Calculated properties

## simple cubic elemental tin
DFT (PBEsol) results
unit cell volume (1 atom): 27.68 Å³

## NaCa6Ni3O12 (#155)
DFT (r2SCAN) results
unit cell volume (hexagonal axes): 751.1 Å³
number of atoms in the cell: 66

## NbVMo2B4 (Amm2)
DFT (r2SCAN) results
unit cell volume: 164.2 Å³
number of atoms in the cell: 16

## PtPdSi (#129)
DFT (r2SCAN) results
unit cell volume (Z = 2): 90.52 Å³

## HgHCO3 (P21/c)
HSE06+D3 results
unit cell volume (Z = 4): 313.7 Å³

## Ta8Co2SiGe (#89)
PET-OMat-S (machine-learned potential) results
unit cell volume: 193.1 Å³
number of formula units Z: 1

## ordered SnS0.75Se1.25 (#8)
PBE+D3(BJ) results
unit cell volume: 588.1 Å³
number of atoms in the cell: 24
volume per atom: 24.51 Å³

## BaSrOsH6 (F-43m)
HISS results
unit cell volume (36 atoms): 477.4 Å³
volume per atom: 13.26 Å³

## terbium tetraboride (#127)
AM05 results
unit cell volume: 199.4 Å³
number of atoms in the cell: 20

## epsilon-niobium(III) nitride (#194)
DFT (r2SCAN) results
unit cell volume (8 atoms): 86.08 Å³

## Ir6Sn5Bi (P31m)
DFT (r2SCAN) results
unit cell volume: 239.8 Å³
number of formula units Z: 1

## SiGe5C6 (#157)
PET-OMat-S (machine-learned potential) results
unit cell volume (Z = 1): 142.8 Å³

## O3-potassium chromite
r2SCAN+U results
unit cell volume (hexagonal axes, 12 atoms): 144.0 Å³

## Rb2Ge2S5 (#15)
r2SCAN+rVV10 results
unit cell volume: 2046 Å³
number of atoms in the cell: 72

## Zn2SeO3 (Pn-3m)
DFT-LDA results
unit cell volume (Z = 2): 145.6 Å³

## Ag8Sn (#139)
HSE12s results
unit cell volume (Z = 2): 332.2 Å³
volume per atom: 18.45 Å³

## ZrPt5Sb (#123)
hybrid DFT (HSE06) results
unit cell volume: 122.7 Å³
number of atoms in the cell: 7

## KYTe2 (#166)
r2SCAN+rVV10 results
unit cell volume (hexagonal axes, Z = 3): 419.5 Å³
volume per atom: 34.96 Å³

## AlBiFe2O6 (R3)
DFT (PBE) results
unit cell volume (hexagonal axes): 338.5 Å³
number of formula units Z: 3

## WHfS3Te (#156)
PBE+D3(BJ) results
unit cell volume: 125.3 Å³
number of atoms in the cell: 6
volume per atom: 20.89 Å³

## CuAu-ordered InGaP2 (P-4m2)
revTPSS results
unit cell volume: 91.92 Å³
number of formula units Z: 1

## Ra2Pt (R-3m)
DFT (r2SCAN) results
unit cell volume (hexagonal axes): 443.9 Å³
number of atoms in the cell: 9

## CsRbPdH4 (#47)
LC-ωPBE results
unit cell volume (7 atoms): 159.9 Å³

## Lu2SiSe (#166)
r2SCAN-L results
unit cell volume (hexagonal axes): 276.7 Å³
number of formula units Z: 3

## Hf2TaC2 (#166)
hybrid DFT (HSE06) results
unit cell volume (hexagonal axes): 211.6 Å³
number of atoms in the cell: 15

## ordered InTe0.5Se0.5 (#69)
DFT (PBEsol) results
unit cell volume (32 atoms): 915.7 Å³
volume per atom: 28.61 Å³

## In2BP3 (#119)
PET-OMAD-S (machine-learned potential) results
unit cell volume: 240.2 Å³
number of formula units Z: 2

## BaSc2TiO6 (#155)
DFT (PBE) results
unit cell volume (hexagonal axes, Z = 3): 406.2 Å³

## ZrRhPdPt (Pmmm)
DFT-LDA results
unit cell volume: 60.42 Å³
number of formula units Z: 1

## HfSnCl6 (#148)
r2SCAN+rVV10 results
unit cell volume (hexagonal axes): 642.0 Å³
number of formula units Z: 3

## InAlSeS2 (Cc)
DFT (r2SCAN) results
unit cell volume: 496.4 Å³
number of formula units Z: 4
volume per atom: 24.82 Å³

## MnFe2Co3 (P4/mmm)
DFT (r2SCAN) results
unit cell volume: 69.00 Å³
number of formula units Z: 1
volume per atom: 11.50 Å³